DFT results

According to PBEsol, intermetallic TaRu6Al5 (Cmmm) has a lowest Γ-point phonon frequency excluding acoustic modes (imaginary reported as negative) of 119.6 cm^-1.